[r2SCAN meta-GGA] cubic Zn₄B₆O₁₃ (I4̄3m): Zn 3d PDOS per atom integrated over occupied states = 9.9, band center ε_3d − E_VBM of occupied Zn states = -4.08 eV, B 2p PDOS per atom integrated over occupied states = 1.1, band center ε_2p − E_VBM of occupied B states = -5.75 eV, O 2p PDOS per atom integrated over occupied states = 5.1, band center ε_2p − E_VBM of occupied O states = -3.27 eV
[r2SCAN meta-GGA] orthorhombic Zr₄Co₃Cu (Pmm2): Zr 4d PDOS per atom integrated over occupied states = 3.2, centre of gravity of the occupied Zr 4d states with respect to the Fermi energy = -2.08 eV, Co 3d PDOS per atom integrated over occupied states = 7.9, centre of gravity of the occupied Co 3d states with respect to the Fermi energy = -1.93 eV, Cu 3d PDOS per atom integrated over occupied states = 9.6, centre of gravity of the occupied Cu 3d states with respect to the Fermi energy = -3.74 eV
[r2SCAN meta-GGA] hexagonal Zr₄AuGaN₂ (P6̄m2): Ga 4p PDOS per atom integrated over occupied states = 2.2, centre of gravity of the occupied Ga 4p states with respect to the Fermi energy = -2.25 eV, N 2p PDOS per atom integrated over occupied states = 4.1, centre of gravity of the occupied N 2p states with respect to the Fermi energy = -5.21 eV
[r2SCAN meta-GGA] orthorhombic ZrTi₃ (Pmm2): Zr 4d PDOS per atom integrated over occupied states = 3.3, centre of gravity of the occupied Zr 4d states with respect to the Fermi energy = -1.72 eV, Ti 3d PDOS per atom integrated over occupied states = 2.9, centre of gravity of the occupied Ti 3d states with respect to the Fermi energy = -1.33 eV
[r2SCAN meta-GGA] tetragonal Sr₂Ag₄ZnIn₃ (P4̄m2): Ag 4d PDOS per atom integrated over occupied states = 9.8, centre of gravity of the occupied Ag 4d states with respect to the Fermi energy = -5.09 eV, Zn 3d PDOS per atom integrated over occupied states = 10, centre of gravity of the occupied Zn 3d states with respect to the Fermi energy = -7.42 eV, In 5s PDOS per atom integrated over occupied states = 1.5, centre of gravity of the occupied In 5s states with respect to the Fermi energy = -5.56 eV
[r2SCAN meta-GGA] tetragonal LaAgPF (P4/nmm): La 5d PDOS per atom integrated over occupied states = 1.6, band center ε_5d − E_VBM of occupied La states = -4.11 eV, La 4f PDOS per atom integrated over occupied states = 0.2, band center ε_4f − E_VBM of occupied La states = -2.94 eV, Ag 4d PDOS per atom integrated over occupied states = 9.8, band center ε_4d − E_VBM of occupied Ag states = -4.94 eV
[r2SCAN meta-GGA] CaRuBO5 (C2/c): Ru 4d PDOS per atom integrated over occupied states = 5.6, band center ε_4d − E_VBM of occupied Ru states = -4.23 eV, B 2p PDOS per atom integrated over occupied states = 1.0, band center ε_2p − E_VBM of occupied B states = -5.54 eV, O 2p PDOS per atom integrated over occupied states = 4.9, band center ε_2p − E_VBM of occupied O states = -3.39 eV
[r2SCAN+U] monoclinic RbCuFe(PO₄)₂ (P2₁/c): P 3p PDOS per atom integrated over occupied states = 1.0, band center ε_3p − E_VBM of occupied P states = -5.09 eV, O 2p PDOS per atom integrated over occupied states = 5.1, band center ε_2p − E_VBM of occupied O states = -2.94 eV
[r2SCAN+rVV10] hexagonal Y₆FeSb₂ (P6̄2m): Sb 5p PDOS per atom integrated over occupied states = 3.9, centre of gravity of the occupied Sb 5p states with respect to the Fermi energy = -3.16 eV
[r2SCAN+rVV10] Rb3CeSm3S8 (R-3m): Rb 4p PDOS per atom integrated over occupied states = 6.0, band center ε_4p − E_VBM of occupied Rb states = -9.80 eV, Ce 5d PDOS per atom integrated over occupied states = 2.1, Ce 4f PDOS per atom integrated over occupied states = 1.0, band center ε_4f − E_VBM of occupied Ce states = -0.48 eV, Sm 5d PDOS per atom integrated over occupied states = 1.8
[r2SCAN+rVV10] C12H12N2O5S (P-1): C 2p PDOS per atom integrated over occupied states = 2.7, band center ε_2p − E_VBM of occupied C states = -4.76 eV, H 1s PDOS per atom integrated over occupied states = 0.6, band center ε_1s − E_VBM of occupied H states = -5.97 eV, O 2p PDOS per atom integrated over occupied states = 4.9, band center ε_2p − E_VBM of occupied O states = -3.24 eV
[r2SCAN meta-GGA] La3ScAl8 (P3m1): Al 3p PDOS per atom integrated over occupied states = 2.1, centre of gravity of the occupied Al 3p states with respect to the Fermi energy = -2.88 eV
[r2SCAN+U] triclinic YNiF₆ (P1̄): Y 4d PDOS per atom integrated over occupied states = 0.9, band center ε_4d − E_VBM of occupied Y states = -3.04 eV, Ni 3d PDOS per atom integrated over occupied states = 7.8, band center ε_3d − E_VBM of occupied Ni states = -3.25 eV, F 2p PDOS per atom integrated over occupied states = 5.6, band center ε_2p − E_VBM of occupied F states = -2.55 eV
[r2SCAN meta-GGA] monoclinic Zn₂SnTa₂O₈ (C2/c): Ta 5d PDOS per atom integrated over occupied states = 2.3, band center ε_5d − E_VBM of occupied Ta states = -5.02 eV, O 2p PDOS per atom integrated over occupied states = 5.0, band center ε_2p − E_VBM of occupied O states = -3.91 eV
[r2SCAN meta-GGA] rhombohedral MnCo₄Ga₃ (R3̄m): Ga 4p PDOS per atom integrated over occupied states = 2.5, centre of gravity of the occupied Ga 4p states with respect to the Fermi energy = -4.20 eV
[r2SCAN meta-GGA] monoclinic Hf₂IrCu (P2₁/m): Hf 5d PDOS per atom integrated over occupied states = 3.1, centre of gravity of the occupied Hf 5d states with respect to the Fermi energy = -2.66 eV, Ir 5d PDOS per atom integrated over occupied states = 8.0, centre of gravity of the occupied Ir 5d states with respect to the Fermi energy = -3.39 eV, Cu 3d PDOS per atom integrated over occupied states = 9.6, centre of gravity of the occupied Cu 3d states with respect to the Fermi energy = -3.66 eV